Task: estimate the r2SCAN+rVV10 result for C24H24MnN6O8S2 (#2).
Answer: opposite-spin valence band edge below the VBM 0.60 eV and CBM offset between the two spin channels 0.03 eV

Task: estimate the r2SCAN+U+rVV10 result for Cu2PuBr8 (#12).
Answer: mean atomic volume 31.2 Å³ per atom

Task: estimate the r2SCAN+rVV10 result for Ba2SI2 (#166).
Answer: m*_DOS (electrons) 3.4 mₑ, Nc at 300 K 1.6e+20 per cm³, ΔE to next CB 1.52 eV, hole effective mass 1.2 mₑ, mdh* 1.2 mₑ and effective density of states in the valence band at 300 K 3.4e+19 per cm³

Q: What does r2SCAN+rVV10 give for C12H19NO4 (#4)?
A: The energy separation between the two highest valence bands is 0.00 eV.